Calculations on ScTaAu8 (P4/m) with r²SCAN yield a volume of the conventional unit cell of 174.6 Å³ and a number of formula units Z of 1. Calculations on V2MoO8 (vanadium molybdenum oxide) (#35) with PET-OMAD-S (machine-learned potential) yield a volume of the conventional unit cell (Z = 2) of 285.1 Å³. Calculations on rocksalt cerium monosulfide with r²SCAN yield a volume of the conventional unit cell of 195.9 Å³ and a number of atoms in the cell of 8. Calculations on intermetallic NbRhCo4 (#216) with HSEsol yield a volume of the conventional unit cell (Z = 4) of 296.1 Å³. With r²SCAN, we obtain for GdFeB4 (gadolinium iron boride) (#55) a volume of the conventional unit cell (24 atoms) of 234.2 Å³. Calculations on Pb6Ta8O25 (lead tantalum oxide) (#5) with HSE06 yield a volume of the conventional unit cell (78 atoms) of 1172 Å³. Calculations on Cr (Im-3m) with PBEsol yield a volume of the conventional unit cell (2 atoms) of 22.25 Å³. Calculations on zincblende boron monophosphide (#216) with r²SCAN yield a volume of the conventional unit cell of 93.36 Å³ and a number of formula units Z of 4. With r²SCAN, we obtain for intermetallic Cu2AgSn2 (#164) a volume of the conventional unit cell of 93.69 Å³, a number of atoms in the cell of 5 and a volume per atom of 18.74 Å³. With HSEsol, we obtain for intermetallic PdAu4In (#2) a volume of the conventional unit cell of 101.8 Å³, a number of formula units Z of 1 and a volume per atom of 16.96 Å³. Calculations on Co2Ge3Ni2SiV4 (#42) with PBE yield a volume of the conventional unit cell of 673.9 Å³ and a number of formula units Z of 4. Calculations on SSeTi4 (#187) with revTPSS yield a volume of the conventional unit cell of 98.91 Å³ and a number of formula units Z of 1.